First-principles data

beta-cadmium diphosphide, Cu atom occupying a Cd lattice site by r²SCAN, against HSE06's band edges → defect's acceptor level, above the valence-band top 0.15 eV, defect's deepest level, from the nearer band edge 0.15 eV, peak of the defect's emission 1.93 eV, defect's classical barrier to capture 15.29 eV
Cd1 Se1 Te4 Zn4 (No. 44), N atom occupying a Se lattice site by a hydrogen-like model (on r²SCAN+rVV10's band mass) (remark: a hydrogen-like estimate) → defect's acceptor level, above the valence-band top 0.04 eV, defect's deepest level, from the nearer band edge 0.04 eV